| Crystal | Symmetry | Case | Functional | Remark | Result |
|---|---|---|---|---|---|
| HgIn8 | I4/mmm | - | r²SCAN | - | average net Bader charge per Hg atom -0.44 e; average net Bader charge per In atom 0.05 e |
| MnH10C8O12 | P-1 | - | r2SCAN+U+rVV10 | - | depth of the other spin channel's band edge below the valence band maximum 0.35 eV; opposite-spin CBM relative to the overall CBM 0.00 eV |
| AlMoO6V | P42nm | - | r2SCAN+U and HSE06 | signs depend on the cell's orientation | piezoelectric matrix element d15 (strain-charge form) 0.3 pC/N; piezoelectric matrix element d31 (strain-charge form) -0.1 pC/N; piezoelectric matrix element d33 (strain-charge form) 2.0 pC/N |
| La5MgSn3 | P63/mcm | - | r²SCAN | - | μ_0M_s 0.11 T; Fermi-level spin polarization 47 % |
| cubic MgO6Pb2Te(100) surface | - | a half-occupied layer of Pb2O2 termination above MgTeO4, from the bulk band edges | r²SCAN | - | CBM depth below vacuum 3.0 eV |
| GaSc6Si2 | Immm | - | r²SCAN | - | computed E_gap 0.0 eV |
| K3TlNp2S6 | C2/m | - | r2SCAN+rVV10 | - | splitting between the top valence band and the next same-spin band 0.23 eV |
| MgHfCuIn | P4mm | - | r²SCAN | - | average net Bader charge per Mg atom 1.52 e; average net Bader charge per Hf atom 1.05 e; average net Bader charge per Cu atom -1.56 e; average net Bader charge per In atom -1.01 e |
| amorphous Ta-Nb-La-O (cation ratio Ta:Nb:La = 71:21:8) | - | - | r²SCAN | a learned potential made the glass | static dielectric constant ε0 22.157 |
| BaCa2MgO8Si2(10-10) surface | P-3 | a half-occupied layer of BaMg termination above O | r²SCAN | - | surface energy γ 1.2 J/m² |
| Ga3Pt12V | P4/mmm | - | r²SCAN | - | computed E_gap 0.0 eV |
| Bi3SbTe6 | R-3m | ordered, space group R-3m, 0% unlike pairs | rev-vdW-DF2 | - | heat of formation -0.2 eV per atom |
| CuInSc | P-62m | - | r²SCAN | metallic, and in good metals electrons carry most of the heat | Pugh's ductility index (B/G) 1.82; longitudinal sound velocity vL 4.93 km/s; sound velocity vT (shear mode) 2.78 km/s; vm 3.09 km/s; Debye temperature θD 349 K; glass limit of κ_lat 0.84 W/(m·K) |
| P4PdSr3 | Immm | - | r²SCAN | - | principal EFG component Vzz at the P site 9.29 ×10²¹ V/m²; (Vxx − Vyy)/Vzz at the P site 0.77 |
| NdAu2Ge2 | I4/mmm | (001) surface | r²SCAN | - | work function φ 4.5 eV |
| B4LuTa(10-12) surface | P6/mmm | - | r²SCAN | - | surface energy γ 2.7 J/m² |
| FrRuF6 | R-3m | - | r²SCAN | - | principal EFG component Vzz at the Fr site 6.33 ×10²¹ V/m²; (Vxx − Vyy)/Vzz at the Fr site 0.00; principal EFG component Vzz at the Ru site -0.55 ×10²¹ V/m²; (Vxx − Vyy)/Vzz at the Ru site 0.00; size of the Ru NMR quadrupolar coupling CQ 6.11 MHz; Ru NQR frequency ν_NQR (highest line) 1.83 MHz |
| Mo2RuTi | F-43m | pressurized to 9 GPa | MS2 | - | average band velocity magnitude at EF 3.378 10⁵ m/s |
| AlCu2InS4(101) surface | I-4 | S termination above Al, from the bulk band edges | HSE | - | surface ionisation energy 6.2 eV |
| Ti2PdAl3 | R-3m | on the lattice of Zr2PdAl3 | HSE12s | - | computed E_gap 0.0 eV |
| InSbTe3 | P21/m | - | r2SCAN+rVV10 | - | small-sphere absorption in water over the 400–700 nm range 7.2 μm²/μm³; small-sphere absorption in water over the 700–1350 nm range 2.7 μm²/μm³ |
| amorphous Ge14Si11Se75 | - | - | a learned potential | - | specific mass 3.615 g/cc; total atom concentration 30.036 atoms/nm³; average coordination 2.501 |
| Na2PdS2 | Cmc21 | Cd at the Na position (7-fold site), substituted fraction x = 1/12 | r²SCAN | doubtful | unit-cell edge length c 10.77 angstrom |
| Fm-3m Pt(100) on I4/mmm Sr3Ti2O7(001), fit 2 | - | - | r2SCAN+rVV10 with HSE06 band edges | this method failed a lab check: a barrier's change between two metals on one substrate | φBn 1.03 eV; φBp 2.42 eV |